Calculations on MoAsP in C2/m, #12 with PBEsol yield a minimum optical phonon frequency ω<sub>min</sub> at the Γ point (imaginary modes negative) of 147.1 cm^-1, an average linear thermal expansion coefficient at 300 K of 7.448 ppm/K, a Grüneisen constant γ at 300 K of 1.548, a C<sub>p</sub> at 300 K of 68.61 J/(mol K) and an entropy at 298.15 K of 76.65 J/(mol K). With r2SCAN+rVV10, we obtain for Cs<sub>2</sub>CdTe<sub>2</sub> in Ibam, #72 a vibrational entropy S<sub>vib</sub> at T = 50 K of 72.5 J/(mol K), a vibrational entropy S<sub>vib</sub> at T = 100 K of 143.0 J/(mol K), a vibrational entropy S<sub>vib</sub> at T = 200 K of 224.5 J/(mol K), a vibrational entropy S<sub>vib</sub> at T = 298 K of 273.0 J/(mol K), a vibrational entropy S<sub>vib</sub> at T = 600 K of 360.0 J/(mol K) and a vibrational entropy S<sub>vib</sub> at T = 1000 K of 423.5 J/(mol K). Calculations on D022 TaPd<sub>3</sub> (biaxial ε<sub>∥</sub> = -0.5%, (110) plane) with PBEsol+DMFT yield a Sommerfeld constant of 3.204 mJ/(mol K²). With PBEsol+DMFT, we obtain for MoCo<sub>3</sub> in I4/mmm, #139 a Sommerfeld constant of 25.700 mJ/(mol K²). Calculations on CoAg<sub>2</sub>Al<sub>2</sub> in R3m, #160 with PBEsol+DMFT yield a Sommerfeld constant of 15.570 mJ/(mol K²). Calculations on W<sub>70</sub>N<sub>30</sub> glass (at.%) with r2SCAN (remark: a learned potential made the glass) yield a density of states at the Fermi level of 0.46 per eV per atom and an unrenormalized Sommerfeld coefficient γ of 1.3 ×10⁻⁴ k_B/K per atom. With r2SCAN, we obtain for ScZrCoRh in F-43m, #216 a ΔE<sub>hull</sub> of 57 meV/atom, an atomisation energy per atom of 5.61 eV per atom, a density of states at the Fermi level of 0.37 per eV per atom, a band-structure Sommerfeld coefficient γ<sub>band</sub> of 3.48 mJ/(mol K²) and a density of 7.38 g/cm3. With r2SCAN, we obtain for HfTi2Sb in Cmcm a ΔE<sub>hull</sub> of 0.0 meV/atom, an atomisation energy per atom of 5.04 eV per atom, a density of states at the Fermi level of 0.42 per eV per atom, a band-structure Sommerfeld coefficient γ<sub>band</sub> of 4.00 mJ/(mol K²), a density of 8.38 g/cm3 and a formation enthalpy with spin-orbit coupling of -0.468 eV per atom. With r2SCAN, we obtain for ordered Mg<sub>0.75</sub>Zn<sub>0.25</sub>O in Cm, #8 a vibrational entropy S<sub>vib</sub> at T = 50 K of 1.4 J/(mol K), a vibrational entropy S<sub>vib</sub> at T = 100 K of 6.4 J/(mol K), a vibrational entropy S<sub>vib</sub> at T = 200 K of 20.0 J/(mol K), a vibrational entropy S<sub>vib</sub> at T = 298 K of 33.0 J/(mol K), a vibrational entropy S<sub>vib</sub> at T = 600 K of 62.4 J/(mol K) and a vibrational entropy S<sub>vib</sub> at T = 1000 K of 86.6 J/(mol K). Calculations on LaGeS<sub>3</sub> in Pna2<sub>1</sub>, #33 with r2SCAN yield a ΔE<sub>hull</sub> of 122 meV/atom, an atomisation energy per atom of 4.69 eV per atom, a density of states at the Fermi level of 0.05 per eV per atom, a band-structure Sommerfeld coefficient γ<sub>band</sub> of 0.65 mJ/(mol K²) and a density of 4.45 g/cm3. Calculations on NiRhZnAl in F-43m with r2SCAN yield a ΔE<sub>hull</sub> of 66 meV/atom, an atomisation energy per atom of 4.43 eV per atom, a density of states at the Fermi level of 0.45 per eV per atom, a band-structure Sommerfeld coefficient γ<sub>band</sub> of 4.24 mJ/(mol K²) and a density of 8.42 g/cm3. With PET-MAD, harmonic, at constant volume, on a structure that the potential relaxed and DFT didn't, we obtain for Sb<sub>3</sub>S<sub>4</sub> in C2/m, #12 a harmonic phonon heat capacity at 298 K calculated with a machine-learned potential of 163.8 J/(mol K). With PBEsol, we obtain for TiRhAl2 in P4/mmm a minimum optical phonon frequency ω<sub>min</sub> at the Γ point (imaginary modes negative) of 169.5 cm^-1, an average linear thermal expansion coefficient at 300 K of 9.386 ppm/K, a Grüneisen constant γ at 300 K of 1.620, a C<sub>p</sub> at 300 K of 92.04 J/(mol K) and an entropy at 298.15 K of 100.76 J/(mol K). Calculations on HfZrIrCu in F-43m, #216 with r2SCAN yield a ΔE<sub>hull</sub> of 76 meV/atom, an atomisation energy per atom of 6.34 eV per atom, a density of states at the Fermi level of 0.71 per eV per atom, a band-structure Sommerfeld coefficient γ<sub>band</sub> of 6.72 mJ/(mol K²), a density of 12.55 g/cm3 and a formation enthalpy with spin-orbit coupling of -0.581 eV per atom. With r2SCAN, we obtain for Sr<sub>2</sub>Cu<sub>2</sub>Ga in C2/c, #15 a ΔE<sub>hull</sub> of 54 meV/atom, an atomisation energy per atom of 3.03 eV per atom, a density of states at the Fermi level of 0.56 per eV per atom, a band-structure Sommerfeld coefficient γ<sub>band</sub> of 6.55 mJ/(mol K²) and a density of 5.12 g/cm3. Calculations on (HfO<sub>2</sub>)<sub>0.568</sub>(Al<sub>2</sub>O<sub>3</sub>)<sub>0.235</sub>(SiO<sub>2</sub>)<sub>0.198</sub> glass with r2SCAN+rVV10 (remark: a learned potential made the glass) yield a vibrational entropy S<sub>vib</sub> at 300 K of 2.01 k_B per atom and a zero-point energy (ZPE) of 82.0 meV/atom. Calculations on Ta5V in P4/mmm with PBEsol+DMFT yield a Sommerfeld constant of 24.132 mJ/(mol K²). With r2SCAN, we obtain for Pd<sub>8</sub>AsP<sub>2</sub> in C2/m, #12 a ΔE<sub>hull</sub> of 31 meV/atom, an atomisation energy per atom of 4.30 eV per atom, a density of states at the Fermi level of 0.31 per eV per atom, a band-structure Sommerfeld coefficient γ<sub>band</sub> of 8.1 mJ/(mol K²) and a density of 10.09 g/cm3. Calculations on MgTi<sub>2</sub>In<sub>3</sub> in P4/mmm, #123 with r2SCAN yield a ΔE<sub>hull</sub> of 44 meV/atom, an atomisation energy per atom of 3.23 eV per atom, a density of states at the Fermi level of 0.50 per eV per atom, a band-structure Sommerfeld coefficient γ<sub>band</sub> of 7.14 mJ/(mol K²) and a density of 6.42 g/cm3. Calculations on Rh2TaSi in Cmcm with r2SCAN yield a ΔE<sub>hull</sub> of 44 meV/atom, an atomisation energy per atom of 6.65 eV per atom, a density of states at the Fermi level of 0.35 per eV per atom, a band-structure Sommerfeld coefficient γ<sub>band</sub> of 3.32 mJ/(mol K²), a density of 11.96 g/cm3 and a formation enthalpy with spin-orbit coupling of -0.769 eV per atom. Calculations on Ti2V2Al3 in Cmmm with r2SCAN yield a ΔE<sub>hull</sub> of 62 meV/atom, an atomisation energy per atom of 4.54 eV per atom, a density of states at the Fermi level of 0.79 per eV per atom, a band-structure Sommerfeld coefficient γ<sub>band</sub> of 13.02 mJ/(mol K²) and a density of 4.39 g/cm3. Calculations on Cr<sub>5</sub>MnIr<sub>6</sub> in Immm, #71 with r2SCAN yield an atomisation energy per atom of 5.57 eV per atom, a density of states at the Fermi level of 1.14 per eV per atom, a band-structure Sommerfeld coefficient γ<sub>band</sub> of 32.3 mJ/(mol K²), a density of 14.93 g/cm3 and a formation enthalpy with spin-orbit coupling of -0.287 eV per atom. With r2SCAN, we obtain for Ti<sub>5</sub>B<sub>6</sub> in Cmmm, #65 a C<sub>V</sub> at 50 K of 4 J/(mol K), a C<sub>V</sub> at 100 K of 42 J/(mol K), a C<sub>V</sub> at 200 K of 129 J/(mol K), a C<sub>V</sub> at 298 K of 184 J/(mol K), a C<sub>V</sub> at 600 K of 245 J/(mol K) and a C<sub>V</sub> at 1000 K of 263 J/(mol K). With r2SCAN+U, we obtain for double perovskite Sr<sub>2</sub>FeIrO<sub>6</sub> in C2/m, #12 a ΔE<sub>hull</sub> of 0.0 meV/atom, a density of states at the Fermi level of 0.23 per eV per atom, a band-structure Sommerfeld coefficient γ<sub>band</sub> of 5.4 mJ/(mol K²), a density of 7.08 g/cm3 and a formation enthalpy with spin-orbit coupling of -2.170 eV per atom. Calculations on Ta<sub>4</sub>W<sub>3</sub> in R-3m, #166 with r2SCAN yield a ΔE<sub>hull</sub> of 35 meV/atom, an atomisation energy per atom of 8.02 eV per atom, a density of states at the Fermi level of 0.83 per eV per atom, a band-structure Sommerfeld coefficient γ<sub>band</sub> of 13.65 mJ/(mol K²), a density of 17.88 g/cm3 and a formation enthalpy with spin-orbit coupling of -0.055 eV per atom. Calculations on Y<sub>6</sub>Ir<sub>5</sub>Cu in Immm, #71 with r2SCAN yield a ΔE<sub>hull</sub> of 14 meV/atom, an atomisation energy per atom of 6.14 eV per atom, a density of states at the Fermi level of 0.42 per eV per atom, a band-structure Sommerfeld coefficient γ<sub>band</sub> of 11.8 mJ/(mol K²), a density of 10.76 g/cm3 and a formation enthalpy with spin-orbit coupling of -0.762 eV per atom. With r2SCAN, we obtain for MnFePd<sub>14</sub> in P4/mmm, #123 a ΔE<sub>hull</sub> of 10 meV/atom, an atomisation energy per atom of 4.23 eV per atom, a density of states at the Fermi level of 0.87 per eV per atom, a band-structure Sommerfeld coefficient γ<sub>band</sub> of 32.6 mJ/(mol K²) and a density of 11.24 g/cm3. With r2SCAN, we obtain for Hf<sub>2</sub>Ru<sub>5</sub>GaB<sub>2</sub> in P4/mbm, #127 a ΔE<sub>hull</sub> of 0.0 meV/atom, an atomisation energy per atom of 6.65 eV per atom, a density of states at the Fermi level of 0.58 per eV per atom, a band-structure Sommerfeld coefficient γ<sub>band</sub> of 13.7 mJ/(mol K²), a density of 12.01 g/cm3 and a formation enthalpy with spin-orbit coupling of -0.704 eV per atom. With r2SCAN, we obtain for Ce<sub>5</sub>Mn<sub>2</sub>B<sub>6</sub> in R-3m, #166 a ΔE<sub>hull</sub> of 0.0 meV/atom, an atomisation energy per atom of 5.32 eV per atom, a density of states at the Fermi level of 0.82 per eV per atom, a band-structure Sommerfeld coefficient γ<sub>band</sub> of 25.0 mJ/(mol K²) and a density of 7.00 g/cm3. With r2SCAN, we obtain for Ca<sub>2</sub>ZrPt<sub>4</sub>Ga<sub>3</sub> in P-4m2, #115 a ΔE<sub>hull</sub> of 57 meV/atom, an atomisation energy per atom of 5.08 eV per atom, a density of states at the Fermi level of 0.51 per eV per atom, a band-structure Sommerfeld coefficient γ<sub>band</sub> of 12.0 mJ/(mol K²), a density of 9.95 g/cm3 and a formation enthalpy with spin-orbit coupling of -0.957 eV per atom. With r2SCAN, we obtain for amorphous Co81Hf10Zr9 (remark: a learned potential made the glass) a vibrational entropy S<sub>vib</sub> at 300 K of 3.88 k_B per atom and a zero-point energy (ZPE) of 33.0 meV/atom. Calculations on KBa<sub>2</sub>WO<sub>6</sub> in P2<sub>1</sub>/c, #14 with r2SCAN yield a ΔE<sub>hull</sub> of 101 meV/atom, an atomisation energy per atom of 5.51 eV per atom, a density of states at the Fermi level of 0.18 per eV per atom, a band-structure Sommerfeld coefficient γ<sub>band</sub> of 4.2 mJ/(mol K²), a density of 5.87 g/cm3 and a formation enthalpy with spin-orbit coupling of -2.510 eV per atom.